First-principles data

compound & space group & method & remark & result \\
\hline
PdTiS2 & P-1 & r2SCAN+rVV10 & - & density 5.39 g/cm³; energy above competing phases 34 meV/atom; cohesive energy 5.02 eV/atom; states at Fermi level 0.37 per eV per atom \\
Hf3FeNi2 & P4/mmm & MS0 & doubtful: it includes the strain energy of another functional's geometry & formation energy -0.41 eV per atom \\
PtNiPb2O6 & R3 & HSE06 & doubtful & calculated band gap 0.55 eV \\
MgCdSeS & P3m1 & r2SCAN+rVV10 shifted to the HSE06 gap & - & refractive index at 589 nm (across c) 2.35; refractive index at 589 nm (along c) 2.34 \\
C7H3AgN2O6 & P2_1/c & r2SCAN+rVV10 & - & formation energy -0.24 eV per atom \\
La6Co2In & Immm & r2SCAN & - & resistivity times mean free path along worst axis 35.9 ×10⁻¹⁶ Ω m² \\
Y4B3C4 & P-1 & r2SCAN & - & unscreened plasma energy of free electrons 3.17 eV; least unscreened plasma energy over polarisations 1.94 eV; lowest plasmon 16.98 eV; sunlight absorbed by an opaque piece 62 %; daylight through a 10 nm film 43 %; width of hyperbolic range 0.31 eV \\
Nb3V8Ru & R3m & r2SCAN & - & mean interband ε2 from 800 to 2500 nm 54 \\